First-principles data

formula	symmetry	system	functional	result	observed
SrAg2Ga	R-3m	+1.6% uniaxial strain along [1-100]	SevenNet-0 (machine-learned potential)	E(ε) − E(0) 0.986 meV/atom; stress along the uniaxial loading direction (positive for tension) 0.775 GPa	-
columbite MgNb<sub>2</sub>O<sub>6</sub>	-	point defect O<sub>i</sub>, at the allowed chemical potentials that minimize its formation energy	r2SCAN with HSE06 band edges	formation energy (charge +1, Fermi level at VBM) 1.20 eV; formation energy (charge 0, Fermi level at VBM) 2.71 eV; formation energy (charge -1, Fermi level at VBM) 6.25 eV; formation energy (charge -2, Fermi level at VBM) 8.55 eV	-
Zr4Ta4HgAu3	I4mm	-	DFT-PBEsol	elastic stiffness constant C<sub>33</sub> 221.6 GPa; elastic stiffness constant C<sub>44</sub> 68.73 GPa; VRH Poisson's ratio 0.336; polycrystalline longitudinal sound velocity 4.131 km s⁻¹; polycrystalline shear wave velocity 2.051 km s⁻¹; Debye temperature derived from elastic moduli 257.3 K	-
tetragonal BaGe<sub>2</sub>P<sub>2</sub>	P4<sub>2</sub>mc	point defect C<sub>P</sub>	r2SCAN with HSE06 band edges	E(1−/0) - E<sub>VBM</sub> 0.34 eV; E<sub>CBM</sub> - E(1−/0) 0.91 eV	-
Sr3Ga3Ge2NbO14	P321	at 600 K	DFT-r2SCAN	κ<sub>L</sub>,a 1.2 W/m-K; phonon thermal conductivity along b 1.2 W/m-K; phonon thermal conductivity parallel to c 1.5 W/m-K	-
β-Si<sub>3</sub>N<sub>4</sub>	-	-	DFT-r2SCAN	computed smallest direct gap 5.20 eV	Si3N4 (c (cubic), Fd-3m): band gap 4.8 eV
C24H20Br2N2O4	P-1	-	r2SCAN+rVV10	modulus of rigidity (G) 6.2 GPa; E 15.8 GPa; Poisson's ratio (μ) 0.27; crystal density 1.79 g cm⁻³; bulk modulus of elasticity 11.2 GPa; A<sub>U</sub> 2.2	-
HfNb2N	P4/nmm	-	PET-OMAD-S (machine-learned potential)	volume 14.7 Å^3/atom	-
cubic RhPtSi	F-43m	point defect Ir<sub>Pt</sub>, 1 out of 8	MS-B86bl	electronic DOS in a window of about ±0.4 eV centered on the Fermi energy 0.355 states/eV per atom	-
SrAlSi	P-6m2	-	DFT-r2SCAN	3p orbital population per Al atom (occupied states) 2.5; centroid of the occupied Al 3p PDOS (E<sub>F</sub> = 0) -3.19 eV; 3p orbital population per Si atom (occupied states) 3.5; centroid of the occupied Si 3p PDOS (E<sub>F</sub> = 0) -2.97 eV	-
tetragonal LiSrAgGeS<sub>4</sub>	I-4	-	DFT-r2SCAN	computed VBM–CBM gap 1.73 eV	-
tetragonal CuPtNiAl<sub>3</sub>	P4mm	-	DFT-PBEsol	lowest optical-branch frequency at the BZ center (negative for an imaginary mode) 90.41 1/cm	-